{"formula": "InHf2SbS6", "sg": "P-31m", "xc": "DFT (r2SCAN)", "cell volume [Å³]": 276.5, "number of formula units Z": 1}